YIrO4 (P21/c) was studied in r2SCAN meta-GGA, where its ΔE$_{f}$ equals -2.11 eV atom⁻¹.
Within r2SCAN meta-GGA, chalcopyrite AgAlS2 (I-42d) is found to have a dE_g/dP of 52.6 meV/GPa, a calculated slope of E$_{g}$ versus the natural logarithm of volume of -3.70 eV, a calculated volume deformation potential of the minimum direct band gap of -3.29 eV and a bulk modulus −V(∂P/∂V) of 70.3 GPa.
As measured, Mg2Si (Fm-3m) has a band gap of 0.77 eV (cubic). Mg2Si (Fm-3m) (start: r²SCAN) was studied in GW (G0W0 from r²SCAN), where its calculated bandgap energy equals 0.77 eV.
NpPd2Ge2 (I4/mmm) was studied in BEEF-vdW, where its DOS within ~0.2 eV of E$_{F}$ equals 1.199 states/eV per atom, its near-E$_{F}$ spin polarization equals 38.39 % and its largest on-site spin moment equals 3.925 Bohr magnetons.